First-principles data

Fe6CoPd (R-3m, rhombohedral) by r2SCAN → wavelength of the reflectance dip 430 nm, reflectance at the dip minimum 49 %
Hg(PF6)Br (P1, triclinic) by r2SCAN+rVV10 → effective electron mass in the a direction 0.20 m_e, effective electron mass at 7° to the c direction 1.2 m_e, electron effective mass at 7° from the normal to the ac plane 1.5 m_e
stannite Cu2CdSnSe4 (I-42m, tetragonal), +2.25% shear strain between [100] and [001] by r2SCAN → mean nearest-neighbour distance 2.470 Å, shortest Sn–neighbor distance in the first coordination shell 2.579 Å, longest Sn–X distance (X = first-shell neighbor) 2.588 Å
andalusite-type Al2GeO5 by HSE06 → total magnetic moment per atom 0.00 Bohr magnetons per atom
ZrSe2/MoTeS van der Waals heterostructure by HSE06 with r2SCAN's spin-orbit shift → theoretical band gap of MoTeS 1.49 eV, theoretical band gap of ZrSe2 1.08 eV
La2Pt3AuSb4 (P-4m2, tetragonal) by r2SCAN → resistivity × MFP, worst axis 49.3 ×10⁻¹⁶ Ω m²
Ba4Pd3Zn (Pmm2, orthorhombic) by r2SCAN → incompressibility 27 GPa
ScZr9O20 (P1, triclinic) by r2SCAN → mean atomic volume 11.3 Å3/atom
La6CoIn2C (R-3, rhombohedral) by r2SCAN → ω_p 2.27 eV, square root of the mean-square Fermi velocity 2.80 ×10⁵ m/s, ρλ 28.3 ×10⁻¹⁶ Ω m², smallest principal plasma frequency 2.16 eV, maximum plasma energy ħω_p 2.32 eV, ρλ along the most favorable axis 27.6 ×10⁻¹⁶ Ω m²
Cu3SnO4 (Cm, monoclinic) by r2SCAN → total magnetic moment per atom 0.13 Bohr magnetons per atom
SrGa4O7 (C2/c, monoclinic), at 600 K by r2SCAN → cutoff frequency for 50% of the phonon heat transport 53 1/cm, cutoff frequency for 90% of the phonon heat transport 201 1/cm
Pt3Sn4 (C2/m, monoclinic) by r2SCAN → unscreened free-electron (Drude) plasma energy 4.81 eV, minimum Drude plasma frequency over polarization directions 3.26 eV, lowest plasmon energy ħω_pl 15.00 eV, plasmonic FOM (−Re ε/Im ε) at 633 nm 0.02, solar-weighted absorptance of an optically thick sample 40 %, visible transmittance T_vis at a film thickness of 10 nm 19 %